Task: estimate the r2SCAN+rVV10 result for Pnma IrSi(010) on P4/nmm LaOF(100).
Answer: shortest distance across 1.67 Å and interface dipole 2.93 eV

Q: What does r²SCAN give for rhombohedral Y8NTe4S3 [R-3m, #166]?
A: The resistivity times mean free path along worst axis is 148 ×10⁻¹⁶ Ω m².

Q: What does r2SCAN+rVV10 give for rhombohedral Pb2TlLiCl6 [R3, #146]?
A: The volume is 29.1 Å³ per atom.

Task: estimate the a learned potential result for amorphous As38Ge22Se28.4Te11.6.
Answer: density 4.608 g/cm³, number density 33.980 atoms/nm³ and mean coordination 2.850